Calculated properties

## perovskite KCuF₃ [I4/mcm], bands: r2scan
r2SCAN meta-GGA results
frontier d-band width: 2.82 eV
t_max (frontier d bands): 0.375 eV
electronic dimensionality from the connectivity of the dominant hopping integrals: 3
on-site energy spread within the frontier d manifold: 1.50 eV